PBEsol+DMFT gives ZrTiPd2 (P4/mmm) (-1.5% biaxial strain in the (001) plane) a Sommerfeld coefficient of 9.968 mJ/(mol K²). r²SCAN predicts that Pd15In4Bi (P4/mmm) has an energy above hull (E_hull) of 21 meV per atom, a cohesion energy of 4.10 eV atom⁻¹, a density of states at the Fermi level of 0.62 per eV per atom, a bare electronic specific heat coefficient γ of 29.4 mJ/(mol K²), a density of 11.59 g/cm3 and an E_form (SOC) of -0.422 eV atom⁻¹. r²SCAN predicts that MAX-phase V2GeC has a vibrational entropy at 50 K of 3.2 J/(mol K), a vibrational entropy at 100 K of 17.2 J/(mol K), a vibrational entropy at 200 K of 52.0 J/(mol K), a vibrational entropy at 298 K of 80.8 J/(mol K), a vibrational entropy at 600 K of 142.0 J/(mol K) and a vibrational entropy at 1000 K of 190.8 J/(mol K). r²SCAN gives MgAu2Ge (P21/m, #11) an energy above hull (E_hull) of 124 meV per atom, a cohesion energy of 3.34 eV atom⁻¹, a density of states at the Fermi level of 0.30 per eV per atom, a bare electronic specific heat coefficient γ of 2.84 mJ/(mol K²), a density of 11.13 g/cm3 and an E_form (SOC) of -0.246 eV atom⁻¹. r2SCAN+U predicts that Ca2LaTi2O7 (I4/mmm, #139) has an energy above hull (E_hull) of 52 meV per atom, a density of states at the Fermi level of 0.08 per eV per atom, a bare electronic specific heat coefficient γ of 2.3 mJ/(mol K²) and a density of 4.75 g/cm3. r²SCAN gives stoichiometric NiBi a ΔV/V on formation from the elements of -18.8 %, an enthalpy of formation of 4.54 kJ/mol and an energy above the convex hull of competing phases of 4.6 kJ/mol. PBEsol+DMFT predicts that VNi3 (P63/mmc, #194) has a Sommerfeld coefficient of 11.424 mJ/(mol K²). r²SCAN gives amorphous W56N39Mo5 (remark: a learned potential made the glass) a density of states at the Fermi level of 0.41 per eV per atom and a Sommerfeld constant from the bare density of states of 1.17 ×10⁻⁴ k_B/K per atom. first-order quasi-harmonic phonons in HSE06 (with r2SCAN's k-mesh correction) gives YCu2 (Imma, #74) an orientationally averaged CLTE at T = 300 K calculated with HSE06 of 16.62 ×10⁻⁶ K⁻¹, a mean linear thermal expansion coefficient from 300 to 1000 K calculated with HSE06 of 17.1 ×10⁻⁶ K⁻¹, a mode-averaged Gruneisen parameter ⟨γ⟩ from HSE06 at T = 300 K of 1.66, a HSE06 thermal pressure coefficient at 300 K of 3.68 MPa/K, a HSE06 bulk modulus (Reuss average) at 300 K of 70.4 GPa and a constant-pressure heat capacity C_p at 300 K (HSE06) of 75.3 J/(mol K). PBEsol+DMFT predicts that TaCo6Al5 (Cmmm, #65) has a Sommerfeld coefficient of 42.58 mJ/(mol K²). r²SCAN gives Zr4CrZn3 (P4/mmm, #123) an energy above hull (E_hull) of 55 meV per atom, a cohesion energy of 4.02 eV atom⁻¹, a density of states at the Fermi level of 0.54 per eV per atom, a bare electronic specific heat coefficient γ of 10.16 mJ/(mol K²) and a density of 6.94 g/cm3. r²SCAN gives Sr2NiAgP2 (P-6m2) an energy above hull (E_hull) of 96 meV per atom, a cohesion energy of 3.83 eV atom⁻¹, a density of states at the Fermi level of 0.34 per eV per atom, a bare electronic specific heat coefficient γ of 4.80 mJ/(mol K²) and a density of 5.14 g/cm3. PBEsol+DMFT predicts that Mo3VSe3Te5 (P3m1, #156) (at 1.5 GPa) has a Sommerfeld coefficient of 21.94 mJ/(mol K²). r²SCAN gives Pd8Al21 co-doped with Au (8 of 16 Pd sites) and Bi (4 of 42 Al sites) (remark: it fails the test of stability) a ΔV/V on formation from the elements of -2.00 %, an enthalpy of formation of -0.314 eV/atom and an energy above the convex hull of competing phases of 0.17 eV/atom. PBEsol+DMFT predicts that Pb2SnNb3O9 (Cmmm, #65) (+3.38% shear strain between [100] and [001]) has a Sommerfeld coefficient of 16.35 mJ/(mol K²). PET-OMAD-S (machine-learned potential) predicts that rhombohedral BaTiO3 (at 15 GPa) has an entropy at 298.15 K of 98.45 J/(mol K). Experimentally, BaTiO3 (P4mm) at ambient pressure has a standard entropy of 107.95 J/(mol K) (298 K). r²SCAN gives YNiGa3 (I-4m2, #119) an energy above hull (E_hull) of 68 meV per atom, a cohesion energy of 4.03 eV atom⁻¹, a density of states at the Fermi level of 0.46 per eV per atom, a bare electronic specific heat coefficient γ of 5.45 mJ/(mol K²) and a density of 6.95 g/cm3. PET-MAD, harmonic, at constant volume, on a structure that the potential relaxed and DFT didn't gives Ca4Ga5As (P-3m1, #164) a harmonic heat capacity at 298 K by a learned potential of 238 J/(mol K). r²SCAN predicts that Ca2MgNpN4 (I4/mmm) has a vibrational entropy at 50 K of 8.0 J/(mol K), a vibrational entropy at 100 K of 35.2 J/(mol K), a vibrational entropy at 200 K of 101.6 J/(mol K), a vibrational entropy at 298 K of 160.0 J/(mol K), a vibrational entropy at 600 K of 283.2 J/(mol K) and a vibrational entropy at 1000 K of 381.6 J/(mol K). r²SCAN gives MgCo6Zn6 (Immm, #71) an energy above hull (E_hull) of 48 meV per atom, a cohesion energy of 3.02 eV atom⁻¹, a density of states at the Fermi level of 0.39 per eV per atom, a bare electronic specific heat coefficient γ of 12.0 mJ/(mol K²) and a density of 7.47 g/cm3. r²SCAN gives Mg3Rh4Sn (P4/mmm, #123) an energy above hull (E_hull) of 0.0 meV per atom, a cohesion energy of 4.39 eV atom⁻¹, a density of states at the Fermi level of 0.33 per eV per atom, a bare electronic specific heat coefficient γ of 6.16 mJ/(mol K²), a density of 8.29 g/cm3 and an E_form (SOC) of -0.617 eV atom⁻¹. r²SCAN predicts that Y2Mg5 (Ibam, #72) has an energy above hull (E_hull) of 86 meV per atom, a cohesion energy of 2.41 eV atom⁻¹, a density of states at the Fermi level of 0.85 per eV per atom, a bare electronic specific heat coefficient γ of 14.07 mJ/(mol K²) and a density of 2.71 g/cm3. r2SCAN+rVV10 gives glassy 37.4Al2O3·37.4TiO2·18.7ZrO2·6.5Bi2O3 (remark: a learned potential made the glass) a S_vib at T = 300 K of 1.95 k_B per atom and a phonon zero-point energy of 79.8 meV per atom. r²SCAN gives AlCmO3 (R-3c, #167) a vibrational entropy at 50 K of 0.23 k_B per atom, a vibrational entropy at 100 K of 0.65 k_B per atom, a vibrational entropy at 200 K of 1.54 k_B per atom, a vibrational entropy at 298 K of 2.33 k_B per atom, a vibrational entropy at 600 K of 4.10 k_B per atom and a vibrational entropy at 1000 K of 5.56 k_B per atom.